First-principles data

K2Sr(SO4)2 (R-3m) by DFT (r2SCAN) -> unit cell volume (hexagonal axes, 39 atoms) 537.0 Å³
C₈H₁₀ClNO (P-1) by r2SCAN+D3(BJ) -> unit cell volume 382.6 Å³, number of atoms in the cell 42
intermetallic MnCuGa (P6₃/mmc) by hybrid DFT (HSE06) -> cell volume (6 atoms) 87.77 Å³
FeOCl (Pmmn) by r2SCAN+U+rVV10 -> cell volume (Z = 2) 98.46 Å³
La₃Y₃Bi₃TeSe₂ (Cm) by PET-MAD-S 1.6 (machine-learned potential) -> unit cell volume (Z = 2) 742.9 Å³, volume per atom 30.95 Å³
In3AlP2Sb2 (Cmm2) by PET-MAD-S 1.6+D3(BJ) (machine-learned potential) -> unit cell volume 450.8 Å³, number of atoms in the cell 16, volume per atom 28.17 Å³
TaTi₅C₃N₃ (P4mm) by hybrid DFT (HSE06) -> unit cell volume (Z = 1) 118.2 Å³
manganese hafnium tungsten oxide Mn₂HfWO₈ (Cmmm) by DFT (r2SCAN) -> cell volume (24 atoms) 273.9 Å³
intermetallic Ni₃AgCu₂ (P3m1) by EAM (force field) -> unit cell volume (Z = 1) 75.22 Å³, volume per atom 12.54 Å³
cadmium indium aluminum oxide CdInAlO₄ (R3m) by DFT-PBE -> unit cell volume (hexagonal axes) 266.9 Å³, number of atoms in the cell 21
altaite (PbTe) by DFT-PBE -> cell volume V (8 atoms) 282.3 Å³
Mn2PtNi9 (P-3m1) by PET-OMat-S (machine-learned potential) -> cell volume (12 atoms) 139.2 Å³, volume per atom 11.60 Å³
silver bismuth titanium oxide AgBiTi₂O₆ (I4mm) by DFT (r2SCAN) -> volume of the conventional unit cell (20 atoms) 254.4 Å³, volume per atom 12.72 Å³
tetragonal InTe (I4/mcm) by PET-OMAD-S (machine-learned potential) -> unit cell volume (Z = 8) 489.1 Å³, volume per atom 30.57 Å³
ZnIr₂Te₂Se₂ (I4₁md) by DFT (r2SCAN) -> volume of the unit cell 644.6 Å³, number of formula units Z 4, volume per atom 23.02 Å³
CrPt12Zn3 (P4/mmm) by PET-OMat-S (machine-learned potential) -> unit-cell volume (16 atoms) 240.4 Å³
CsK₄SbTe (P4/mmm) by r2SCAN+rVV10 -> unit cell volume 291.7 Å³, number of atoms in the cell 7, volume per atom 41.67 Å³
intermetallic SrCaZn₁₀ (Pmmm) by DFT (r2SCAN) -> cell volume (12 atoms) 211.4 Å³
SbOCl (C2/c) by r2SCAN+rVV10 -> unit cell volume (24 atoms) 527.0 Å³
NaCdAuO2 (I4mm) by r2SCAN+rVV10 -> unit cell volume (10 atoms) 140.4 Å³
magnesium tantalum nitride MgTa₂N₄ (P2₁2₁2₁) by DFT (r2SCAN) -> cell volume V 342.7 Å³, number of atoms in the cell 28, volume per atom 12.24 Å³
hafnium gold gallium carbide Hf₄AuGaC₂ (P-6m2) by DFT (r2SCAN) -> unit-cell volume 130.2 Å³, number of formula units Z 1
Hf3Co6Al2In (Immm) by DFT (r2SCAN) -> cell volume V 335.8 Å³, number of formula units Z 2, volume per atom 13.99 Å³
ZrSeTe (C2/m) by DFT (LDA) -> unit-cell volume (Z = 4) 309.4 Å³